rhombohedral Tl$_2$BiInCl$_6$ (R3) | r²SCAN+rVV10 | hole effective mass in the ab plane: 0.88 m_e | m$_h$* along c: 1.1 m_e
triclinic CaMn$_2$(P$_2$O$_7$)$_2$ (P1) | r²SCAN+U | effective mass of holes at 21° to the bc-plane normal: 12 m_e | m$_h$* (10° from c): 19 m_e